Calculated properties

Cl4 H1 Li5 (space group I4/mmm)
functional: AM05
conventional cell volume (20 atoms): 317.9 Å³

Ag1 Fe2 Pd1 (space group Pmma)
functional: r2SCAN
unit cell volume: 336.0 Å³
number of formula units Z: 6

As1 Ga1 In5 P5 (space group P3m1)
functional: LAK
cell volume V (12 atoms): 315.3 Å³

Na2 S3 Se1 Sn1 Zn1 (space group Cm)
functional: PBEsol
volume of the unit cell (Z = 2): 405.7 Å³

Cs1 I6 V1 (space group C2/m)
functional: PBEsol
volume of the unit cell (16 atoms): 650.2 Å³
volume per atom: 40.64 Å³

Al1 Ga2 In1 O6 (space group Pna2_1)
functional: r²SCAN+rVV10
unit cell volume: 423.2 Å³
number of formula units Z: 4

Ir2SiB (space group Pnma)
functional: r2SCAN
cell volume V: 199.4 Å³
number of atoms in the cell: 16

Cs4 Cu1 Rb1 Sb2 (space group R-3m)
functional: r²SCAN+rVV10
unit cell volume (hexagonal axes, 24 atoms): 1023 Å³
volume per atom: 42.62 Å³

Be1 Mg3 N2 O1 (space group P4/mmm)
functional: r2SCAN
cell volume (7 atoms): 71.12 Å³

tetragonal zircon BiVO4
functional: PBE
volume of the unit cell (Z = 4): 354.7 Å³

Cr1 Ir5 Sc6 (space group Immm)
functional: PBEsol
volume of the unit cell: 394.2 Å³
number of atoms in the cell: 24
volume per atom: 16.43 Å³

FeNiGeO4 (space group Pnma)
functional: PBE+U
cell volume V: 323.4 Å³
number of formula units Z: 4
volume per atom: 11.55 Å³